Computed values

We ran PBEsol on TiHf3S8 (space group Cmmm) and found that its conventional cell volume is 446.6 Å³ and its number of formula units Z is 2.

When Mg4CsB3N6 (space group C2/m) is calculated with r2SCAN, the unit-cell volume (Z = 4) is 837.2 Å³.

We ran CHGNet 0.3.0 (machine-learned potential) on Ba3P4 (space group Fdd2) and found that its unit-cell volume is 1746 Å³ and its number of atoms in the cell is 56.

We ran r2SCAN on V2NbO7 (space group Pa-3) and found that its cell volume (Z = 4) is 668.8 Å³.

When RuTaAs (space group Pnma) is calculated with PBEsol, the cell volume V is 179.6 Å³, the number of atoms in the cell is 12 and the volume per atom is 14.97 Å³.

When beta-GaSe (space group P63/mmc) is calculated with LDA, the conventional cell volume (8 atoms) is 191.1 Å³.

When Nb6WTa5 (space group Immm) is calculated with r2SCAN, the unit cell volume is 427.8 Å³ and the number of atoms in the cell is 24.

We ran HSE06 on MnMg4Se4Te (space group I-4) and found that its volume of the unit cell (Z = 2) is 552.7 Å³.

When MnAuCs2Br6 (space group I4/mmm) is calculated with PET-OMat-S (machine-learned potential), the unit cell volume (20 atoms) is 732.8 Å³.

We ran WC on Hg2CdSe3 (space group P3m1) and found that its unit-cell volume is 176.8 Å³, its number of atoms in the cell is 6 and its volume per atom is 29.47 Å³.

We ran MACE-MPA-0+D3(BJ) (machine-learned potential) on CdZnBe6O8 (space group Imm2) and found that its cell volume is 287.7 Å³ and its number of formula units Z is 2.

We ran PBEsol on In2Zn2ScLu3 (space group I4mm) and found that its unit-cell volume is 342.6 Å³ and its number of atoms in the cell is 16.

When TiZrHfS3Se3 (space group R3) is calculated with rev-vdW-DF2, the unit cell volume (hexagonal axes, Z = 3) is 606.7 Å³.

We ran PBEsol on TiHf3Mg2O10 (space group Cm) and found that its volume of the unit cell is 404.4 Å³, its number of formula units Z is 2 and its volume per atom is 12.64 Å³.

We ran r2SCAN on Ga2Pt2TiCa (space group P-3m1) and found that its unit cell volume is 110.9 Å³, its number of atoms in the cell is 6 and its volume per atom is 18.49 Å³.

We ran r2SCAN+rVV10 on CuBi2O4Br (space group P4/mbm) and found that its unit cell volume (Z = 2) is 258.4 Å³.